Computed values

Calculations on LiAg3Ti2O6 (space group C2/m) with r2SCAN yield a conventional cell volume (24 atoms) of 292.1 Å³ and a volume per atom of 12.17 Å³.
Calculations on V3NiP2 (space group Pmc21) with r2SCAN yield a volume of the unit cell (Z = 2) of 146.0 Å³ and a volume per atom of 12.17 Å³.